PBEsol gives Cr5PoTe4 [I4/m] a phonon-limited resistivity along the most conductive direction at 300 K of 22.60 μΩ-cm.